With r2SCAN, with a core hole, we obtain for cubic ScNi<sub>4</sub>In (space group No. 216) (element: Ni) a mean Ni 2p3/2 BE (with core hole) of 852.32 eV and a range of Ni 2p3/2 core-level binding energies across sites of 0.00 eV.